We ran GLLB-SC on InAl3N4 (P3m1, trigonal) (+3% axial strain in the [0001] direction) and found that its calculated minimum vertical band gap is 2.248 eV. We ran LDA on the Ga2Al5N7 (100) surface (C2/m, monoclinic) (t_film = 9.1 Å) (remark: doubtful: the cells may differ in a second way, such as a distortion that only some of them made, so their differences needn't come from the stated change) and found that its calculated minimum vertical band gap is 2.238 eV. We ran rev-vdW-DF2 on Sc3In2GaN6 (P3m1) (+2.25% shear strain between [1-100] and [0001]) and found that its calculated minimum vertical band gap is 1.249 eV. When Yb2O2S (P-3m1, trigonal) (at 3 GPa) is calculated with HSE06 (remark: 4f levels left out), the calculated minimum vertical band gap is 4.304 eV, the harmonic average of the effective mass of holes over crystal directions is 0.814 m0, the Voigt–Reuss–Hill shear modulus is 83.07 GPa, the Young's modulus (Voigt–Reuss–Hill average) is 211.0 GPa, the elastic stiffness coefficient c11 is 258.9 GPa and the elastic stiffness coefficient c12 is 116.3 GPa. We ran r2SCAN+D3(BJ) on VNO2F6 (Cmmm) (at 3 GPa) and found that its calculated minimum vertical band gap is 3.545 eV. When TiHfSSe3 (P3m1, trigonal) is calculated with HSE12, the calculated minimum vertical band gap is 1.011 eV. We ran PBE0-1/3 on SrSnWO6 (P312, trigonal) and found that its calculated minimum vertical band gap is 5.838 eV, its Voigt–Reuss–Hill shear modulus is 44.50 GPa, its Young's modulus (Voigt–Reuss–Hill average) is 116.2 GPa, its elastic stiffness coefficient c11 is 233.4 GPa, its elastic stiffness coefficient c12 is 120.8 GPa and its elastic stiffness coefficient c13 is 51.70 GPa. When AgHg2GaTe4 (I-42m, tetragonal) (under biaxial strain of +2.4% in the (001) plane, other dimensions fixed) is calculated with HSE06, the calculated minimum vertical band gap is 0.389 eV, the ΔE vs. the undeformed cell is 10.01 meV per atom and the average in-plane normal stress (+ tensile, − compressive) is 1.999 GPa. We ran r2SCAN+D3(BJ)-ATM+SOC on CsKRb2Mg4As4 (I4mm, tetragonal) and found that its calculated minimum vertical band gap is 1.732 eV. When KNa2Sb (Fm-3m, cubic) (ε_biax = -1.6% in the (001) plane) is calculated with GW (G0W0@PBE), the calculated minimum vertical band gap is 1.658 eV. Measurements on KNa2Sb (cubic, AlCu2Mn type, Fm-3m) find a band gap of 1.0 eV (p-type). We ran HSE06+D3(BJ) on AlGa5N5As (P-6m2, hexagonal) and found that its calculated minimum vertical band gap is 0.960 eV. When Zn3STe2 (C222, orthorhombic) (ε_biax = -2.25% in the (001) plane) is calculated with HSE06, the calculated minimum vertical band gap is 1.223 eV, the ΔE vs. the undeformed cell is 8.104 meV per atom and the average in-plane normal stress (+ tensile, − compressive) is -2.408 GPa. When FrAu2CuS2 (C2/m, monoclinic) is calculated with HISS, the calculated minimum vertical band gap is 3.034 eV. We ran HSE06 on MgBiO3 (R-3, rhombohedral) and found that its calculated minimum vertical band gap is 2.143 eV. We ran revPBE0 on LiBeSb (F-43m) and found that its calculated minimum vertical band gap is 3.153 eV. When B5N2P2As (I-4m2, tetragonal) (-2% axial strain in the [001] direction) is calculated with GGA-PBEsol (remark: doubtful: the gap is so narrow that the bands may be crossed or inverted), the calculated minimum vertical band gap is 0.030 eV.